Simulation summary

- Ba8As5Se [I-4]: r2SCAN+rVV10 energy above the convex hull 0.0 meV/atom, E_coh 4.07 eV atom⁻¹, DOS(E_F) 0.81 per eV per atom, γ_bare 26.7 mJ/(mol K²), density ρ 5.30 g/cc
- Ca3Pt8Ge [R3m]: r²SCAN energy above the convex hull 76 meV/atom, E_coh 5.44 eV atom⁻¹, DOS(E_F) 0.59 per eV per atom, γ_bare 16.6 mJ/(mol K²), density ρ 12.99 g/cc, formation energy E_f calculated with spin–orbit coupling (SOC) -0.776 eV atom⁻¹
- Hf7Zr3 [Immm]: r²SCAN energy above the convex hull 66 meV/atom, E_coh 6.11 eV atom⁻¹, DOS(E_F) 1.05 per eV per atom, γ_bare 24.7 mJ/(mol K²), density ρ 11.25 g/cc, formation energy E_f calculated with spin–orbit coupling (SOC) 0.051 eV atom⁻¹
- BaPt2Cu [R-3m]: r²SCAN energy above the convex hull 102 meV/atom, E_coh 4.88 eV atom⁻¹, DOS(E_F) 0.53 per eV per atom, γ_bare 5.00 mJ/(mol K²), density ρ 10.39 g/cc, formation energy E_f calculated with spin–orbit coupling (SOC) -0.531 eV atom⁻¹
- RhPtSn4 [P4/mmm]: r²SCAN energy above the convex hull 0.0 meV/atom, E_coh 4.46 eV atom⁻¹, DOS(E_F) 0.27 per eV per atom, γ_bare 3.84 mJ/(mol K²), density ρ 9.78 g/cc, formation energy E_f calculated with spin–orbit coupling (SOC) -0.423 eV atom⁻¹
- Ag6AlSn [P4/mmm]: r²SCAN energy above the convex hull 56 meV/atom, E_coh 2.99 eV atom⁻¹, DOS(E_F) 0.29 per eV per atom, γ_bare 5.44 mJ/(mol K²), density ρ 9.28 g/cc, formation energy E_f calculated with spin–orbit coupling (SOC) 0.017 eV atom⁻¹
- Ti3VC2As2 [P3m1]: r²SCAN energy above the convex hull 7 meV/atom, E_coh 5.88 eV atom⁻¹, DOS(E_F) 0.59 per eV per atom, γ_bare 11.04 mJ/(mol K²), density ρ 5.95 g/cc
- MnAu2Zn [Fm-3m]: r²SCAN energy above the convex hull 9 meV/atom, E_coh 3.17 eV atom⁻¹, DOS(E_F) 0.34 per eV per atom, γ_bare 3.20 mJ/(mol K²), density ρ 13.32 g/cc, formation energy E_f calculated with spin–orbit coupling (SOC) -0.291 eV atom⁻¹
- La8Al3Ge9 [C2/m]: r²SCAN energy above the convex hull 72 meV/atom, E_coh 4.65 eV atom⁻¹, DOS(E_F) 0.41 per eV per atom, γ_bare 19.4 mJ/(mol K²), density ρ 6.19 g/cc
- Pd2AuSe3 [P-3m1]: r²SCAN energy above the convex hull 47 meV/atom, E_coh 3.46 eV atom⁻¹, DOS(E_F) 0.27 per eV per atom, γ_bare 3.84 mJ/(mol K²), density ρ 8.95 g/cc, formation energy E_f calculated with spin–orbit coupling (SOC) -0.247 eV atom⁻¹
- La2MoCrC3 [Cm]: r²SCAN energy above the convex hull 60 meV/atom, E_coh 5.89 eV atom⁻¹, DOS(E_F) 0.52 per eV per atom, γ_bare 8.68 mJ/(mol K²), density ρ 6.88 g/cc
- RhIrZnSi [F-43m]: r²SCAN energy above the convex hull 77 meV/atom, E_coh 5.25 eV atom⁻¹, DOS(E_F) 0.40 per eV per atom, γ_bare 3.80 mJ/(mol K²), density ρ 12.46 g/cc, formation energy E_f calculated with spin–orbit coupling (SOC) -0.559 eV atom⁻¹
- YAgHgCd [F-43m]: r²SCAN energy above the convex hull 0.0 meV/atom, E_coh 2.52 eV atom⁻¹, DOS(E_F) 0.38 per eV per atom, γ_bare 3.56 mJ/(mol K²), density ρ 9.76 g/cc, formation energy E_f calculated with spin–orbit coupling (SOC) -0.415 eV atom⁻¹
- MgInGa [P-62m]: r²SCAN energy above the convex hull 69 meV/atom, E_coh 2.39 eV atom⁻¹, DOS(E_F) 0.34 per eV per atom, γ_bare 2.40 mJ/(mol K²), density ρ 5.40 g/cc
- Fe5Ga3Ge2 [Cmcm]: r²SCAN energy above the convex hull 45 meV/atom, E_coh 4.01 eV atom⁻¹, DOS(E_F) 0.36 per eV per atom, γ_bare 8.5 mJ/(mol K²), density ρ 7.64 g/cc
- Zr2NiCu [Pm]: r²SCAN energy above the convex hull 32 meV/atom, E_coh 5.26 eV atom⁻¹, DOS(E_F) 0.82 per eV per atom, γ_bare 7.72 mJ/(mol K²), density ρ 7.43 g/cc
- Mg2Rh5Si3 [Cmc21]: r²SCAN energy above the convex hull 49 meV/atom, E_coh 5.23 eV atom⁻¹, DOS(E_F) 0.41 per eV per atom, γ_bare 9.8 mJ/(mol K²), density ρ 7.56 g/cc
- Ba2Bi3Sb2 [C2/m]: r2SCAN+rVV10 energy above the convex hull 104 meV/atom, E_coh 3.16 eV atom⁻¹, DOS(E_F) 0.40 per eV per atom, γ_bare 6.65 mJ/(mol K²), density ρ 7.53 g/cc, formation energy E_f calculated with spin–orbit coupling (SOC) -0.640 eV atom⁻¹
- RuZnSi4 [I4/mcm]: r²SCAN energy above the convex hull 135 meV/atom, E_coh 4.55 eV atom⁻¹, DOS(E_F) 0.07 per eV per atom, γ_bare 0.96 mJ/(mol K²), density ρ 5.34 g/cc
- MoFe14Ga [Cmmm]: r²SCAN energy above the convex hull 51 meV/atom, E_coh 4.60 eV atom⁻¹, DOS(E_F) 0.52 per eV per atom, γ_bare 19.5 mJ/(mol K²), density ρ 8.15 g/cc
- Ta2InC [P63/mmc]: r²SCAN energy above the convex hull 59 meV/atom, E_coh 6.95 eV atom⁻¹, DOS(E_F) 0.40 per eV per atom, γ_bare 3.76 mJ/(mol K²), density ρ 13.07 g/cc, formation energy E_f calculated with spin–orbit coupling (SOC) -0.468 eV atom⁻¹
- AgV4S8 [C2/m]: r²SCAN energy above the convex hull 12 meV/atom, E_coh 4.45 eV atom⁻¹, DOS(E_F) 0.15 per eV per atom, γ_bare 4.4 mJ/(mol K²), density ρ 3.82 g/cc
- YPd2In5 [Immm]: r²SCAN energy above the convex hull 107 meV/atom, E_coh 3.53 eV atom⁻¹, DOS(E_F) 0.36 per eV per atom, γ_bare 6.80 mJ/(mol K²), density ρ 8.19 g/cc
- CsMg4Mn6O15 [Im-3m]: r2SCAN+U energy above the convex hull 0.0 meV/atom, DOS(E_F) 0.04 per eV per atom, γ_bare 2.9 mJ/(mol K²), density ρ 4.61 g/cc
- Rb2CdPd3F12 [C2/m]: r²SCAN energy above the convex hull 67 meV/atom, E_coh 3.40 eV atom⁻¹, DOS(E_F) 0.05 per eV per atom, γ_bare 2.2 mJ/(mol K²), density ρ 4.44 g/cc
- La3Ni2In3 [P-62m]: r²SCAN energy above the convex hull 96 meV/atom, E_coh 4.01 eV atom⁻¹, DOS(E_F) 0.74 per eV per atom, γ_bare 13.92 mJ/(mol K²), density ρ 7.27 g/cc
- AsN2Se2 [C2/m]: r2SCAN+rVV10 energy above the convex hull 84 meV/atom, E_coh 3.61 eV atom⁻¹, DOS(E_F) 0.38 per eV per atom, γ_bare 4.45 mJ/(mol K²), density ρ 3.87 g/cc
- MnPd3Ga2 [P4/mmm]: r²SCAN energy above the convex hull 58 meV/atom, E_coh 4.10 eV atom⁻¹, DOS(E_F) 0.38 per eV per atom, γ_bare 5.40 mJ/(mol K²), density ρ 9.70 g/cc
- LaAu2Al3 [P6/mmm]: r²SCAN energy above the convex hull 46 meV/atom, E_coh 4.30 eV atom⁻¹, DOS(E_F) 0.28 per eV per atom, γ_bare 3.96 mJ/(mol K²), density ρ 8.63 g/cc, formation energy E_f calculated with spin–orbit coupling (SOC) -0.732 eV atom⁻¹
- Li2ScUS4 [P2/m]: r²SCAN energy above the convex hull 46 meV/atom, E_coh 4.91 eV atom⁻¹, DOS(E_F) 0.12 per eV per atom, γ_bare 2.24 mJ/(mol K²), density ρ 4.50 g/cc, formation energy E_f calculated with spin–orbit coupling (SOC) -1.850 eV atom⁻¹
- Rh3Zn2Ga [P-3m1]: r²SCAN energy above the convex hull 0.0 meV/atom, E_coh 4.29 eV atom⁻¹, DOS(E_F) 0.33 per eV per atom, γ_bare 4.62 mJ/(mol K²), density ρ 10.58 g/cc
- Sr3Rh2PaO9 [C2/m]: r²SCAN energy above the convex hull 60 meV/atom, E_coh 5.72 eV atom⁻¹, DOS(E_F) 0.23 per eV per atom, γ_bare 8.1 mJ/(mol K²), density ρ 6.85 g/cc, formation energy E_f calculated with spin–orbit coupling (SOC) -2.523 eV atom⁻¹